{"formula": "Ga2Te2Se", "sg": "Cc", "xc": "AMSET without the carriers' screening of phonons (r2SCAN's bands fitted to HSE06's, with spin-orbit coupling)", "share of polar phonons in the pure crystal's scattering of holes at 600 K [%]": 94, "ratio of the best axis's peak power factor with holes at 600 K by AMSET to the worst axis's at that doping": 1.5, "peak power factor with holes at 600 K by AMSET along the best axis [μW/(cm K²)]": 11.5, "conductivity with 10¹⁹ holes per cm³ at 600 K by AMSET [S/cm]": 31, "mobility with 10¹⁹ holes per cm³ at 600 K by AMSET [cm²/(V s)]": 19}